{"formula": "SnSr2Se3", "sg": "P-3m1, trigonal", "xc": "r2SCAN+rVV10", "E_above_hull [meV per atom]": 51, "E_coh [eV per atom]": 4.28, "mass density [g/cc]": 4.98, "ΔEf with SOC [eV per atom]": -1.695}
{"formula": "MoMnSr2O6", "sg": "I4/m, tetragonal", "xc": "r2SCAN+U", "E_above_hull [meV per atom]": 0.0, "mass density [g/cc]": 5.47, "experiment": "MoMnSr2O6 ((NH4)3FeF6 type, Fm-3m): density = 5.516 g/cm³ (X-ray density)"}
{"formula": "TaCuK2S4", "sg": "Fddd, orthorhombic", "xc": "r2SCAN+rVV10", "E_above_hull [meV per atom]": 0.0, "E_coh [eV per atom]": 4.57, "mass density [g/cc]": 3.65, "ΔEf with SOC [eV per atom]": -1.242}
{"formula": "Co7Dy2B3", "sg": "P6/mmm, hexagonal", "xc": "r²SCAN", "E_above_hull [meV per atom]": 33, "mass density [g/cc]": 9.31, "total magnetic moment without the 4f contribution [μB per formula unit]": 5.65}
{"formula": "CoNiY2O6", "sg": "R-3, rhombohedral", "xc": "r2SCAN+U", "E_above_hull [meV per atom]": 49, "mass density [g/cc]": 6.13}
{"formula": "TcTlH2Cl8", "sg": "C2/m, monoclinic", "xc": "r2SCAN+rVV10", "E_above_hull [meV per atom]": 35, "E_coh [eV per atom]": 2.90, "mass density [g/cc]": 3.48, "ΔEf with SOC [eV per atom]": -0.877}
{"formula": "InHg2RbS4", "sg": "I222, orthorhombic", "xc": "r2SCAN+rVV10", "E_above_hull [meV per atom]": 14, "E_coh [eV per atom]": 2.85, "mass density [g/cc]": 5.45, "ΔEf with SOC [eV per atom]": -0.702}
{"formula": "CeUH2Cl4", "sg": "P-6m2", "xc": "r2SCAN+rVV10", "E_above_hull [meV per atom]": 37, "E_coh [eV per atom]": 4.42, "mass density [g/cc]": 5.00, "ΔEf with SOC [eV per atom]": -1.870}
{"formula": "MgCO3", "sg": "P321", "xc": "r²SCAN", "E_above_hull [meV per atom]": 28, "E_coh [eV per atom]": 5.75, "mass density [g/cc]": 2.97, "experiment": "MgCO3 (R-3c): cohesive energy = 5.648 eV per atom; MgCO3 (magnesite, R-3c): density = 3 g/cm³ (288 to 293 K)"}
{"formula": "Ca2MgBr6", "sg": "C2/m", "xc": "r2SCAN+rVV10", "E_above_hull [meV per atom]": 16, "E_coh [eV per atom]": 3.77, "mass density [g/cc]": 3.54}
{"formula": "SrF2", "sg": "Pnma, orthorhombic", "xc": "r²SCAN", "E_above_hull [meV per atom]": 27, "E_coh [eV per atom]": 5.40, "mass density [g/cc]": 4.74, "experiment": "SrF2 (Fm-3m): cohesive energy = 367.1 kcal/mol, or 5.306 eV per atom, density = 4.24 g/cm³ (293 K)"}
{"formula": "FeNaF6", "sg": "P4_2nm, tetragonal", "xc": "r2SCAN+U", "E_above_hull [meV per atom]": 13, "mass density [g/cc]": 2.78}